Simulation summary

- BaPdPtGe2 in I-4m2: r2SCAN volume of the unit cell 223.8 Å³, number of formula units Z 2, volume per atom 22.38 Å³
- Ni2PtAg3Bi6 in R-3: r²SCAN+SOC volume of the unit cell (hexagonal axes) 838.6 Å³, number of atoms in the cell 36, volume per atom 23.29 Å³
- ZnFe2Cl8 in C2/m: r²SCAN+U+rVV10 volume of the unit cell (22 atoms) 555.5 Å³
- RbBePO4 in Pna2_1: r2SCAN volume of the unit cell 371.0 Å³, number of formula units Z 4